DFT results

r2SCAN with spin–orbit coupling predicts that n-type conduction in C<sub>14</sub>H<sub>12</sub>CdN<sub>8</sub>S<sub>2</sub> in P-1 (remark: The electrons are so heavy that they may hop rather than move in bands, which the calculation assumes) has a (S²σ/τ)_max at T = 300 K of 5.5 ×10¹⁰ W/(m K² s), a (S²σ/τ)_max at T = 600 K of 6.1 ×10¹⁰ W/(m K² s) and a (S²σ/τ)_max at T = 900 K of 5.2 ×10¹⁰ W/(m K² s).
DD-RSH-CAM predicts that an O vacancy defect (v<sub>O</sub>) in smithsonite (zinc carbonate) has a double donor level (+2/+1) above E<sub>v</sub> of 3.80 eV, a double donor level (+2/+1) below E<sub>c</sub> of 4.40 eV, a donor level (+1/0) above E<sub>v</sub> of 4.11 eV, a donor level (+1/0) below E<sub>c</sub> of 4.09 eV, an acceptor level (0/−1) above E<sub>v</sub> of 6.73 eV and an acceptor level (0/−1) below E<sub>c</sub> of 1.47 eV.
r²SCAN gives Y<sub>2</sub>Ir<sub>2</sub>Si in Immm a formation energy per atom of -1.01 eV/atom.
r2SCAN+D3(BJ) gives MgGa<sub>2</sub>SnO<sub>6</sub> in R3 a formation energy per atom of -2.23 eV/atom.
HSE predicts that NiFeCl5 in C2/c has a size of the largest magnetic moment inside any iron atomic sphere of 3.93 μ_B, a size of the largest magnetic moment inside any nickel atomic sphere of 1.67 μ_B and a size of the largest magnetic moment inside any chlorine atomic sphere of 0.11 μ_B.
HSE predicts that FeNi5As in P4/mmm (at 2.5 GPa) has a theoretical VBM–CBM gap of 0.00 eV.
HSE predicts that L11 PtPd (remark: without LO-TO splitting) has a highest optical phonon frequency at Γ of 215 cm^-1.
r²SCAN gives LiCaN in Pnma a calculated density of 2.39 g/cc, an energy relative to competing phases of -37 meV atom⁻¹ and a cohesive energy of 3.59 eV/atom.
r²SCAN gives Ti<sub>8</sub>FeSi<sub>2</sub> in Immm a g(E<sub>F</sub>) of 0.80 per eV per atom.
MACE-MPA-0 (machine-learned potential) predicts that ScZrZn4Ga2 in P-6m2 has a formation energy per atom of -0.26 eV/atom.
r²SCAN predicts that the (001) surface of BaCoS<sub>2</sub> in P-1 (outermost layer BaCoS<sub>2</sub>, subsurface BaCoS<sub>2</sub>, pattern: 2 of 2 that end so, from the bulk band edges) has a surface ionization energy of 4.14 eV.
r²SCAN predicts that the (10-11) surface of YNb6Sn6 in P6/mmm (ending in 2 Sn over 3 Nb) has an out-of-plane displacement of outer tin atoms (positive away from the slab centre) of 0.00 Å.